crystal, symmetry, case, method, remark, result, measured
CuNi₂Fe₃, C2, -, HSE06, -, total magnetic moment per atom 1.82 μ_B/atom, -
CoV₂, Fmmm, -, PBEsol, -, wavenumber of the lowest-lying optical phonon at the Brillouin zone centre (negative if imaginary) 162.2 cm-1, -
HfNa₂Cl₆, R-3, -, r2SCAN+rVV10, -, √⟨u²⟩ per Cartesian component for Na at 298 K 0.196 Å; √⟨u²⟩ per Cartesian component for Hf at 298 K 0.132 Å; √⟨u²⟩ per Cartesian component for Cl at 298 K 0.162 Å, -
La4P2Cl3, P-3m1, -, r2SCAN+rVV10, -, ΔEf -2.19 eV/atom, -
AlGeBO₅, Pnnm, temperature: 300, r2SCAN, -, "largest principal value of the r2SCAN BTE lattice thermal conductivity tensor at 300 K 23.11 W/mK; directionally averaged lattice thermal conductivity κl at 300 K for a monoisotopic composition (Peierls–Boltzmann equation, r2SCAN) 19.89 W/mK; r2SCAN BTE 4ph share of heat-carrying phonon scattering at T = 300 K 4.6 %; phonon MFP at 50% of cumulative κL at 300 K from the Boltzmann transport equation with r2SCAN 126.5 nm; a-axis lattice thermal conductivity at 300 K (r2SCAN, phonon BTE) 15.54 W/mK; lattice thermal cond. κ_latt ∥ b (T = 300 K, r2SCAN, Boltzmann eq.) 19.72 W/mK", -
MgRh2Si, Fm-3m, -, r2SCAN, -, reflectivity (450 nm) 51 %; reflectivity (550 nm) 44 %; reflectivity (633 nm) 46 %; reflectivity (650 nm) 47 %, -
Ga₃PtLa₂, Fmmm, -, r2SCAN, -, unscreened Drude plasma energy 3.09 eV; smallest principal Drude plasma energy ħω_p 2.98 eV; position of the lowest plasmon resonance 12.88 eV; −ε1/ε2 at 633 nm 0.06; solar absorptance of an opaque sample 46 %; T_lum (film thickness 10 nm) 38 %, -
SrEu2Ti2O7, I4/mmm, -, r2SCAN, -, ⟨q_Bader⟩(Sr) 1.63 e; ⟨q_Bader⟩(Eu) 1.68 e; ⟨q_Bader⟩(Ti) 2.26 e; ⟨q_Bader⟩(O) -1.36 e, -
SnZnZr₄, P4/mcc, -, r2SCAN, -, worst-axis ρ0λ 19.1 ×10⁻¹⁶ Ω m², -
PdIn, P6₃/mmc, in the unit cell of InCu, HSE06, -, calculated bandgap energy 0.00 eV, "unstrained PdIn (B2, Pm-3m): band gap = 0 eV (a metal, no gap)"
Nb5Cr4Al, P4/mmm, -, r2SCAN, -, worst-axis ρ0λ 54.3 ×10⁻¹⁶ Ω m², -
Pd₃Lu (100) surface, Pm-3m, -, r2SCAN+rVV10, -, E_surf 2.05 J m-2, -
Zn₂PbSeTe₂, P3m1, external pressure of 2 GPa, AM05, doubtful: the gap is so narrow that the bands may be crossed or inverted, calculated bandgap energy 0.04 eV, -
Cu₄CaBaSi₄, Cmmm, -, rMS-RPBEl, -, ΔEf -0.25 eV/atom, -
PdMnCuO₄, Imma, -, r2SCAN+U, -, effective mass of electrons along the crystallographic a axis 0.47 m_0; electron effective mass along the c axis 0.78 m_0; me* along b 1.3 m_0, -
vertical TeO₂/WSeTe heterostructure of monolayers, -, -, r2SCAN+rVV10 with HSE06 band edges, -, conduction-band offset (TeO₂ minus WSeTe) 0.198 eV, -
AlGa₃Pt₄Sr₂, P-4m2, uniaxial [001] strain of -1%, PET-MAD-S 1.6 (machine-learned potential), -, V/N 19.9 A^3/atom, -
AuIrCa₆, P-31c, -, r2SCAN, -, V/N 35.3 A^3/atom, -
La3ZnAlS7, P63, -, r2SCAN+rVV10, -, ΔEf -2.03 eV/atom, -
InScY₂O, P4/mmm, "neutral O vacancy, 30-atom host supercell", r2SCAN, -, "avg. 1NN radial relaxation around the defect (+ outward, − inward) 0.028 Å; maximum host-atom displacement Δr_max 0.093 Å", -
Te₃Cl₂, P2₁/c, -, r2SCAN+rVV10, -, 5s-projected electron count per Te site in the occupied bands 1.9; normalized first moment of the occupied Te 5s projected density of states about the VBM -10.90 eV; 5p-projected electron count per Te site in the occupied bands 3.7; normalized first moment of the occupied Te 5p projected density of states about the VBM -2.81 eV; 3p-projected electron count per Cl site in the occupied bands 5.5; normalized first moment of the occupied Cl 3p projected density of states about the VBM -2.74 eV, -
W₃Te₅S, Cm, -, rVV10, -, V/N 25.6 A^3/atom, -
Pb2Cr3As2O2, I-4m2, -3% biaxial strain in the (001) plane, TM, -, density of electronic states g(E) within roughly 0.2 eV on either side of the Fermi level 0.566 states/eV per atom; electron spin polarization in an energy window around EF 36.89 %; maximum spin magnetic moment on a single atom 3.120 μ_B, -
CaMn2As2, P-3m1, "Se substituting for As, 1 in 12", LDA, doubtful, net μ_spin per cell 0.040 μ_B; maximum spin magnetic moment on a single atom 4.267 μ_B, -